Task: estimate the an estimate of the branch point (r2SCAN+rVV10) result for trigonal Ge3SeTe2 (P3m1, trigonal).
Answer: E_BP − E_VBM -0.35 eV